First-principles data

| Crystal | Space group | System | Theory | Median free path (heat carriers) [nm] | Median speed (heat carriers) [km/s] | Median lifetime (heat carriers) [ps] |
|---|---|---|---|---|---|---|
| Y3CrS6 | Pnnm | at 300 K | r2SCAN meta-GGA | 19 | 2.8 | 6.4 |